Calculated properties

Compound, Symmetry, Functional, Result
tetragonal MgHgS₂ (magnesium mercury sulfide), I4̄2d, r²SCAN, modulus of rigidity 17.7 GPa; modulus of elasticity 48.3 GPa; Poisson's ratio σ 0.36; theoretical density 4.95 g/cm^3; inverse volume compressibility 58.9 GPa; elastic anisotropy (universal index) 1.3
HfTiPt6, P4/mmm, r²SCAN, modulus of rigidity 119 GPa; modulus of elasticity 309 GPa; Poisson's ratio σ 0.30; theoretical density 18.6 g/cm^3; inverse volume compressibility 255 GPa; elastic anisotropy (universal index) 0.21
Zr2CoIr3Si4, P-4m2, r²SCAN, modulus of rigidity 63.0 GPa; modulus of elasticity 172 GPa; Poisson's ratio σ 0.37; theoretical density 10.1 g/cm^3; inverse volume compressibility 212 GPa; elastic anisotropy (universal index) 0.49
tetragonal CaNiGa intermetallic, P4/nmm, r²SCAN, modulus of rigidity 28.5 GPa; modulus of elasticity 72.5 GPa; Poisson's ratio σ 0.27; theoretical density 4.70 g/cm^3; inverse volume compressibility 52.4 GPa; elastic anisotropy (universal index) 0.45
rhombohedral RbPd₂Te₃ (rubidium palladium telluride), R3̄m, r2SCAN+rVV10, modulus of rigidity 12.8 GPa; modulus of elasticity 32.9 GPa; Poisson's ratio σ 0.29; theoretical density 6.18 g/cm^3; inverse volume compressibility 23.0 GPa; elastic anisotropy (universal index) 1.2
orthorhombic HfTa₂CoB₃ (hafnium tantalum cobalt boride), Cmcm, r²SCAN, modulus of rigidity 182 GPa; modulus of elasticity 437 GPa
Cu2ZrSeS2, C2/m, r²SCAN, modulus of rigidity 22.0 GPa; modulus of elasticity 57.7 GPa; Poisson's ratio σ 0.31; theoretical density 4.96 g/cm^3; inverse volume compressibility 44.8 GPa; elastic anisotropy (universal index) 1.2
hexagonal Hf₂Bi intermetallic, P6₃/mmc, PBEsol, modulus of rigidity 23 GPa; modulus of elasticity 64 GPa
tetragonal GaPSe₄, I4̄, r2SCAN+rVV10, modulus of rigidity 16.7 GPa; modulus of elasticity 41.3 GPa; Poisson's ratio σ 0.24; theoretical density 4.48 g/cm^3; inverse volume compressibility 24.5 GPa; elastic anisotropy (universal index) 2.7
monoclinic ZnY₆Se₂S₃, C2/m, r²SCAN, modulus of rigidity 50.3 GPa; modulus of elasticity 125 GPa; Poisson's ratio σ 0.24; theoretical density 5.18 g/cm^3; inverse volume compressibility 80.3 GPa; elastic anisotropy (universal index) 0.90
monoclinic Ba₃Au₄Sb₄ (barium gold antimonide), C2/m, r2SCAN+rVV10, modulus of rigidity 26.2 GPa; modulus of elasticity 68.0 GPa; Poisson's ratio σ 0.30; theoretical density 8.81 g/cm^3; inverse volume compressibility 55.8 GPa; elastic anisotropy (universal index) 0.25
monoclinic Sc₂Ti₂O₇ (scandium titanium oxide), C2/m, r²SCAN, modulus of rigidity 51.6 GPa; modulus of elasticity 139 GPa; Poisson's ratio σ 0.34; theoretical density 3.43 g/cm^3; inverse volume compressibility 143 GPa; elastic anisotropy (universal index) 0.70
tetragonal Nb₅S₂ (niobium sulfide), I4/mmm, r2SCAN+D4, modulus of rigidity 35 GPa; modulus of elasticity 93 GPa
cubic SnF₃ (tin fluoride), Fm3̄m, r²SCAN, modulus of rigidity 15 GPa; modulus of elasticity 42 GPa
monoclinic NbFe₃Al₂ intermetallic, C2/m, r²SCAN, modulus of rigidity 71.2 GPa; modulus of elasticity 179 GPa; Poisson's ratio σ 0.26; theoretical density 6.59 g/cm^3; inverse volume compressibility 122 GPa; elastic anisotropy (universal index) 2.4
monoclinic YKP₄O₁₂, C2/c, r²SCAN, modulus of rigidity 32.0 GPa; modulus of elasticity 75.0 GPa; Poisson's ratio σ 0.17; theoretical density 3.14 g/cm^3; inverse volume compressibility 36.7 GPa; elastic anisotropy (universal index) 0.51
orthorhombic Ba₃Cu₂O₅ (barium copper oxide), Immm, r²SCAN, modulus of rigidity 47 GPa; modulus of elasticity 120 GPa
orthorhombic GeSi₂, Cmcm, r²SCAN, modulus of rigidity 64 GPa; modulus of elasticity 155 GPa
triclinic Sr₂BaGe₃S₉, P1̄, r2SCAN+rVV10, modulus of rigidity 18.3 GPa; modulus of elasticity 45.3 GPa; Poisson's ratio σ 0.23; theoretical density 3.52 g/cm^3; inverse volume compressibility 26.4 GPa; elastic anisotropy (universal index) 0.75
orthorhombic Ca₅Ni₁₇Ge₈ (calcium nickel germanide), Amm2, r²SCAN, modulus of rigidity 52.9 GPa; modulus of elasticity 138 GPa; Poisson's ratio σ 0.31; theoretical density 6.64 g/cm^3; inverse volume compressibility 119 GPa; elastic anisotropy (universal index) 0.31
monoclinic GaAlB₂O₆, P2/c, r²SCAN, modulus of rigidity 134 GPa; modulus of elasticity 334 GPa
double perovskite In₂MnNiO₆, -, r2SCAN+U, modulus of rigidity 87 GPa; modulus of elasticity 227 GPa
monoclinic Ca₃MoO₆ (calcium molybdenum oxide), P2₁/c, r²SCAN, modulus of rigidity 67 GPa; modulus of elasticity 172 GPa
Z-phase NbCrN, -, r²SCAN, modulus of rigidity 163 GPa; modulus of elasticity 395 GPa; Poisson's ratio σ 0.21; theoretical density 7.78 g/cm^3; inverse volume compressibility 226 GPa; elastic anisotropy (universal index) 0.39
AuAlS2, R-3m, r²SCAN, modulus of rigidity 32.8 GPa; modulus of elasticity 87.5 GPa; Poisson's ratio σ 0.33; theoretical density 6.17 g/cm^3; inverse volume compressibility 78.2 GPa; elastic anisotropy (universal index) 5.4
Heusler AlCrFe₂, -, r²SCAN, modulus of rigidity 82.5 GPa; modulus of elasticity 205 GPa; Poisson's ratio σ 0.24; theoretical density 6.57 g/cm^3; inverse volume compressibility 132 GPa; elastic anisotropy (universal index) 1.1
tetragonal Ta₃RhIr₂ intermetallic, P4/mmm, r²SCAN, modulus of rigidity 106 GPa; modulus of elasticity 282 GPa; Poisson's ratio σ 0.33; theoretical density 18.1 g/cm^3; inverse volume compressibility 281 GPa; elastic anisotropy (universal index) 0.90
monoclinic Ti₃Ni₂Pd₂As₄ (titanium nickel palladium arsenide), Pm, r²SCAN, modulus of rigidity 59.1 GPa; modulus of elasticity 156 GPa; Poisson's ratio σ 0.32; theoretical density 7.46 g/cm^3; inverse volume compressibility 143 GPa; elastic anisotropy (universal index) 0.20
rhombohedral BaCeP₂ (barium cerium phosphide), R3̄m, r²SCAN, modulus of rigidity 34 GPa; modulus of elasticity 86 GPa
orthorhombic Sc₃CoC₄ (scandium cobalt carbide), Immm, r2SCAN+rVV10, modulus of rigidity 134 GPa; modulus of elasticity 325 GPa
Y4Pd3Cu, Pmm2, r²SCAN, modulus of rigidity 26.4 GPa; modulus of elasticity 71.8 GPa; Poisson's ratio σ 0.36; theoretical density 6.91 g/cm^3; inverse volume compressibility 83.3 GPa; elastic anisotropy (universal index) 0.33
hexagonal ScPtP (scandium platinum phosphide), P6̄2m, r²SCAN, modulus of rigidity 57 GPa; modulus of elasticity 151 GPa